MACE-MPA-0 (machine-learned potential) run on K4NaAg3O4 [I-42m] (remark: doubtful: the cell and its end members may not have kept one structure) finished: enthalpy of mixing ΔH_mix from the P4/nmm end members KNaO and KAgO = -1.982 meV/atom